Simulation summary

Compound	Space group	Method	Unit cell volume (2 atoms) [Å³]
CoCu	Pm-3m	MS-B86bl	22.22